DFT results

Q: What does r2SCAN+U+rVV10 give for CoMoSeO₆ (P2₁2₁2)?
A: The hole density of states mass is 3.6 m_e, the effective density of valence states at 300 K is 1.7e+20 per cm³ and the distance to the next valence band of its spin is 0.42 eV.

Task: estimate the PBEsol result for HgSnSbBi (R3m).
Answer: lowest optical phonon at the zone centre (negative if imaginary) 21.39 cm⁻¹

Task: estimate the mBJ result for Mg₂AgGaSe₄ (I4̄2m).
Answer: hole mass (harmonic mean over directions) 2.232 m_e

Q: What does HSE06 give for Pb2Cr3As2O2 (I-4m2) (-1% biaxial strain in the (001) plane) (remark: doubtful)?
A: The net magnetic moment is 0.4 μB/atom.